Simulation summary

Q: What does r2SCAN give for MgGa2Te4 (R3)?
A: The crystal density is 4.61 g cm⁻³ and the energy of cohesion is 2.94 eV/atom.

Q: What does r²SCAN with hybrid band edges give for the interface between a-In0.6Si0.4O1.7 and GaN (remark: a learned potential made the glass)?
A: The valence band offset (barrier for holes from the semiconductor into the insulator) is 1.352 eV.

Task: estimate the r²SCAN+rVV10 result for P63/mmc WS2(0001) on P63mc ZnO(0001)A.
Answer: work of separation 0.58 J/m2, minimum distance across the interface d_min 2.62 Å and interface dipole potential step ΔV -0.55 eV

Task: estimate the r²SCAN+rVV10 result for Ca4GeSe5 (I4).
Answer: vibrational Helmholtz free energy at 50 K 26 meV/atom, vibrational Helmholtz free energy at 100 K 22 meV/atom, vibrational Helmholtz free energy at 200 K 0.0 meV/atom, vibrational Helmholtz free energy at 298 K -33 meV/atom, vibrational Helmholtz free energy at 600 K -177 meV/atom and vibrational Helmholtz free energy at 1000 K -427 meV/atom

Q: What does r²SCAN+rVV10 give for Tl4AtBr3 (Cmmm)?
A: The ΔE_hull is 39 meV/atom, the crystal density is 6.93 g cm⁻³ and the formation energy E_f calculated with spin–orbit coupling (SOC) is -0.725 eV/atom.

Task: estimate the r2SCAN result for Au2AgIn (I-4m2).
Answer: optical dielectric constant (real part, 633 nm) -20 and imaginary part of the dielectric function at 633 nm 14

Q: What does r2SCAN give for Sr2Ni3CuGe4 (P-4m2)?
A: The mean atomic volume is 17.5 Å³/atom.

Q: What does r2SCAN give for Ni19Ge12 (C2) (at 300 K)?
A: The phonon frequency below which 50% of the heat is carried for a grain size of 100 nm is 54 1/cm and the phonon frequency below which 90% of the heat is carried for a grain size of 100 nm is 175 1/cm.

Task: estimate the r²SCAN+rVV10 result for Ba2RhZnN (P4/mmm).
Answer: unsigned quadrupole coupling constant (QCC) of N 1.97 MHz and max. NQR freq. (N) 1.48 MHz

Task: estimate the HSE06 result for caesium tetrachlorocuprate (Pnma).
Answer: largest sphere-integrated Cu moment magnitude 0.67 Bohr magnetons

Q: What does r²SCAN+rVV10 with HSE06 band edges give for an I4_1/a NbO2(100)/Fm-3m PbSe(110) junction?
A: The valence band step from the substrate to the film is -0.61 eV.

Task: estimate the r2SCAN result for Mg4P6ON12 (I-43m).
Answer: wavenumber of the highest-lying longitudinal polar phonon 1178 1/cm